With PBEsol, we obtain for Cd5S2Se3 [R3m] a unit-cell volume (hexagonal axes) of 801.2 Å³, a number of formula units Z of 3 and a volume per atom of 26.71 Å³.

With r2SCAN, we obtain for MoW3O12 [Im-3m] a volume of the conventional unit cell of 437.2 Å³ and a number of formula units Z of 2.

Calculations on K2GeAs2 [Ibam] with r²SCAN+rVV10 yield a cell volume of 603.6 Å³ and a number of formula units Z of 4.

With HSE06, we obtain for CoCu4Sn [F-43m] (remark: not the ground state) a cell volume V of 335.4 Å³, a number of atoms in the cell of 24 and a volume per atom of 13.98 Å³.

Calculations on FeRuAl2 [Fm-3m] with LDA yield a unit-cell volume of 194.2 Å³ and a number of formula units Z of 4.

With r2SCAN, we obtain for Lu3CuO5 [P21/m] a conventional cell volume (Z = 6) of 773.3 Å³.

Calculations on PdTi4S8 [F-43m] with r2SCAN yield a volume of the unit cell of 1005 Å³, a number of atoms in the cell of 52 and a volume per atom of 19.32 Å³.

With HISS, we obtain for V2NiSi [P4/mmm] a unit cell volume of 47.20 Å³, a number of atoms in the cell of 4 and a volume per atom of 11.80 Å³.

Calculations on Mn2FeMoO6 [R3] with MACE-MPA-0 (machine-learned potential) yield a unit cell volume (hexagonal axes, 30 atoms) of 361.8 Å³ and a volume per atom of 12.06 Å³.

With r²SCAN+rVV10, we obtain for Sn5Te4 [Cm] a volume of the conventional unit cell of 4647 Å³ and a number of atoms in the cell of 144.

Calculations on Zr3Ti2Si3 [P63/mcm] with RPBE yield a unit cell volume of 287.3 Å³ and a number of atoms in the cell of 16.

With r2SCAN, we obtain for Li2CuIn [Fm-3m] a unit-cell volume (16 atoms) of 242.8 Å³.

Calculations on Hf3ZrV4Ge4 [I4mm] with vdW-DF2 yield a volume of the conventional unit cell (24 atoms) of 423.4 Å³.

Calculations on TaNi [P4/nmm] with PET-MAD-S 1.6 (machine-learned potential) yield a volume of the conventional unit cell of 57.06 Å³ and a number of atoms in the cell of 4.

Calculations on NaAu2Si2 [I4/mmm] with r2SCAN yield a unit-cell volume (Z = 2) of 187.3 Å³ and a volume per atom of 18.73 Å³.

With LDA, we obtain for Sb2Se2S [R3m] a unit cell volume (hexagonal axes) of 365.0 Å³, a number of atoms in the cell of 15 and a volume per atom of 24.33 Å³.

Calculations on scheelite-type barium tungsten oxide with BEEF-vdW yield a unit-cell volume (Z = 4) of 425.5 Å³.

Calculations on Bi4Se3SI4 [Pm] with PBEsol yield a volume of the conventional unit cell (Z = 1) of 377.4 Å³.

Calculations on fluorite HfH2 [Fm-3m] with PBEsol yield a unit cell volume of 102.0 Å³, a number of formula units Z of 4 and a volume per atom of 8.500 Å³.

Calculations on Sc2O2Te [P-3m1] with r2SCAN yield a unit cell volume (Z = 1) of 79.93 Å³.

Calculations on M'-type yttrium orthotantalate with PBE yield a cell volume V (Z = 2) of 150.5 Å³ and a volume per atom of 12.54 Å³.

With HSE06+D3(BJ), we obtain for BiSbS2Te [P2/m] a cell volume (Z = 2) of 262.7 Å³.

Calculations on LaPtTe [P-6m2] with r2SCAN yield a unit-cell volume of 76.45 Å³ and a number of atoms in the cell of 3.

With PBEsol, we obtain for PbGe5 [Imm2] a conventional cell volume of 305.9 Å³ and a number of formula units Z of 2.